## orthorhombic Ir2AgZn3 (Cmmm)
r²SCAN results
CIELAB lightness L*: 80
colour parameter a*: -2
CIELAB yellow-blue coordinate b*: 5
CIELAB chroma C*: 6

## monoclinic Ta4Nb3W2 (C2/m)
r²SCAN results
CIELAB lightness L*: 77
colour parameter a*: 0.00
CIELAB yellow-blue coordinate b*: 1
CIELAB chroma C*: 1